Computed values

[LDA] Cu2HgTiSe2Te2 (space group Fmm2): cell volume (32 atoms) = 794.2 Å³